DFT results

[r2SCAN+rVV10 with HSE06 band edges] KLuS2(10-14) with a CdP2(100) overlayer: valence band offset ΔEv (positive if lower in KLuS2) = 0.975 eV, conduction band offset ΔEc (positive if lower in KLuS2) = -0.190 eV
[r²SCAN] Th2S3 in Pnma: (ρλ)_max (worst transport axis) = 66.4 ×10⁻¹⁶ Ω m², degree of spin polarization of the current = -20 %